Simulation summary

r²SCAN with HSE06 band edges predicts that Ti vacancy in rhombohedral BaTiO3 (space group R3m) (in the growth that favours it most) has an E_f(q = +2, EF = E_VBM) of 3.08 eV, an E_f(q = +1, EF = E_VBM) of 3.37 eV, an E_f(q = -1, EF = E_VBM) of 5.95 eV, an E_f(q = -2, EF = E_VBM) of 8.04 eV and an E_f(q = -4, EF = E_VBM) of 9.55 eV.
r²SCAN+rVV10 predicts that AmFr2Br4 (space group I4/mmm) has an electron band mass of 0.32 m_e.
vdW-DF2 predicts that GaCdSbSe (space group R3m) has a G_Hill of 18.09 GPa, an E_VRH of 46.26 GPa, an elastic stiffness coefficient c11 of 61.49 GPa, an elastic stiffness coefficient c12 of 21.59 GPa, an elastic stiffness coefficient c13 of 18.95 GPa and an elastic stiffness coefficient c33 of 72.37 GPa.
r2SCAN predicts that Bi3KO4Cl2 (space group Amm2) has a NN Bi–O separation of 2.20 Å, a NN K–O separation of 2.68 Å and a NN K–Cl separation of 3.18 Å.
r2SCAN gives Al3Mg3Sc2 (space group P-6m2) a main component Vzz of the EFG tensor at Mg of -0.79 ×10²¹ V/m², an asymmetry parameter of the electric field gradient at Mg of 0.55, an unsigned quadrupole coupling constant (QCC) of Mg of 3.79 MHz, a highest-frequency Mg NQR line of 1.08 MHz, a main component Vzz of the EFG tensor at Al of 1.97 ×10²¹ V/m² and an asymmetry parameter of the electric field gradient at Al of 0.58.
r²SCAN+rVV10 predicts that TiAlN2 (001) (P4/mmm) [rock salt (100)] grown on AlInP2 (100) (P-4m2) [zincblende (110)] (remark: this method failed a lab check: work of separation) has an ideal work of separation of 1.38 J m⁻².
r2SCAN gives the (102) surface of ZrCuSiAs-type LaZnAsO (space group P4/nmm) a surface ionization energy of 3.74 eV.
PBEsol gives SnRhZrLi (space group F-43m) an E_f of -0.80 eV per atom.